Fr5CuBi2 (R-3m) was studied in r²SCAN+rVV10, where its unit-cell volume (hexagonal axes) equals 1138 Å³ and its number of formula units Z equals 3. YNi4Si (Cmmm) was studied in DFT-PBEsol, where its volume of the conventional unit cell equals 157.5 Å³ and its number of atoms in the cell equals 12. Within rev-vdW-DF2, SiGe2C (P3m1) is found to have a unit-cell volume (Z = 1) of 66.17 Å³. zirconium disulfide (P42/nmc) was studied in PET-OMAD-S (machine-learned potential), where its unit-cell volume (Z = 2) equals 120.3 Å³. Within LAK, Al2SiO4(OH)2 (Pnma) is found to have a conventional cell volume (44 atoms) of 359.9 Å³. MgHfIrAl (F-43m) was studied in HSE03, where its volume of the conventional unit cell equals 258.8 Å³ and its number of atoms in the cell equals 16. Within r²SCAN+rVV10, CsIr3Ge5 (P6/mmm) is found to have a unit cell volume (9 atoms) of 209.8 Å³. Within r²SCAN+SOC, Tl3VSe3S (R3m) is found to have a unit-cell volume (hexagonal axes, 24 atoms) of 698.0 Å³. Pb2ZnSTe2 (P3m1) was studied in DFT-PBE, where its cell volume V equals 216.4 Å³ and its number of formula units Z equals 1. Sn5Te4I (I4/m) was studied in r²SCAN+rVV10, where its volume of the unit cell (20 atoms) equals 654.8 Å³. Within PET-OMat-S (machine-learned potential), Sc5GeSe5 (C2/m) is found to have a unit cell volume (Z = 2) of 490.2 Å³ and a volume per atom of 22.28 Å³. Within DFT (LDA), YbAl2 (Fd-3m) is found to have a unit cell volume of 455.8 Å³, a number of atoms in the cell of 24 and a volume per atom of 18.99 Å³. Within PET-MAD-S 1.6 (machine-learned potential), cubic magnesium silicide is found to have a unit cell volume of 253.6 Å³, a number of formula units Z of 4 and a volume per atom of 21.14 Å³. Within DFT-PBEsol, CsCl-type AuLi is found to have a cell volume V (Z = 1) of 29.21 Å³. Within DFT-r2SCAN, TiRh (P4/mmm) is found to have a unit cell volume of 29.44 Å³ and a number of formula units Z of 1. Within DFT-r2SCAN, NaSr5Zn6O12 (Pm) is found to have a cell volume V of 649.9 Å³ and a number of formula units Z of 2. SnSSe (P-3m1) was studied in rVV10, where its unit-cell volume (6 atoms) equals 151.6 Å³. Within r²SCAN+rVV10, C4H12O10Sr (P-1) is found to have a unit cell volume (Z = 2) of 487.6 Å³. Within DFT-r2SCAN, YCdAl (Cmcm) is found to have a unit cell volume of 274.2 Å³ and a number of formula units Z of 4. Ag2InAu (P4/mmm) was studied in DFT-PBEsol, where its volume of the conventional unit cell (Z = 1) equals 71.22 Å³. Ge3SeTe2 (P-3m1) was studied in MACE-MPA-0 (machine-learned potential), where its volume of the conventional unit cell equals 153.0 Å³, its number of atoms in the cell equals 6 and its volume per atom equals 25.49 Å³. Within RPBE, titanite-type CaSi2O5 (C2/c) is found to have a unit cell volume (Z = 4) of 340.5 Å³. PtBi2SnO6 (R3) was studied in MACE-MPA-0 (machine-learned potential), where its volume of the conventional unit cell (hexagonal axes, Z = 3) equals 436.8 Å³. Within MACE-MPA-0 (machine-learned potential), CuBiO2 (P63/mmc) is found to have a cell volume of 139.2 Å³ and a number of atoms in the cell of 8.